{"compound": "trigonal ordered Mg₀.₂₅Cd₀.₅Zn₀.₂₅S", "space_group": "P3m1, trigonal", "system": "uniaxial [112̄0] strain of +0.8%", "method": "mBJ", "directionally averaged hole effective mass (harmonic mean) [m0]": 0.805}
{"compound": "triclinic HfCCl₈", "space_group": "P1̄, triclinic", "method": "r2SCAN+rVV10", "density [g/cc]": 3.00, "decomposition energy (negative if stable) [meV atom⁻¹]": 43, "cohesive energy [eV atom⁻¹]": 3.69}
{"compound": "hexagonal Mn₂PbBaO₆", "space_group": "P6₃mc, hexagonal", "method": "DFT (r2SCAN)", "magnetic moment [Bohr magnetons per atom]": 0.00}
{"compound": "calcite-type aluminium orthoborate", "method": "hybrid DFT (HSE06)", "theoretical Eg^dir [eV]": 8.08}